First-principles data

V8O (space group P42/mnm) by DFT-r2SCAN -> resistivity at 300 K of a square wire 8 nm wide in r2SCAN, with any correction for spin-orbit coupling 30.5 μΩ cm, Drude lifetime of the electrons at 300 K in r2SCAN, with any correction for spin-orbit coupling 9.4 fs, phonon-limited resistivity at 77 K by Ziman's formula in r2SCAN, with any correction for spin-orbit coupling 3.73 μΩ cm, plasma energy in r2SCAN, with any correction for spin-orbit coupling 3.59 eV, rise of the phonon-limited resistivity with temperature at 300 K in r2SCAN, with any correction for spin-orbit coupling 0.397 % per K, ratio of the highest to the lowest resistivity by direction in r2SCAN, with any correction for spin-orbit coupling 2.44
CsNaPtSb2 (space group Cmcm) by r²SCAN+rVV10 -> distance to the next valence band 0.58 eV
Fe2CuI6Br2 (space group P-1, No. 2) by r²SCAN+U+rVV10 -> energy above hull 172 meV/atom, density 4.41 g/cm³, formation energy with spin-orbit coupling -0.240 eV/atom
Co3YB2 (space group P6/mmm, No. 191) by vdW-DF2 -> formation energy -0.4 eV per atom